{"compound": "BaCu2Ga", "space_group": "R-3m, #166", "method": "r2SCAN", "r2SCAN electron-phonon resistivity at 300 K in the lowest-resistivity direction, including any SOC correction [μΩ·cm]": 15.57}
{"compound": "Nb2B3", "space_group": "Cmcm", "method": "r2SCAN", "r2SCAN electron-phonon resistivity at 300 K in the lowest-resistivity direction, including any SOC correction [μΩ·cm]": 8.97}
{"compound": "Ca2Pd2In", "space_group": "C2/c", "method": "r2SCAN", "r2SCAN electron-phonon resistivity at 300 K in the lowest-resistivity direction, including any SOC correction [μΩ·cm]": 12.28}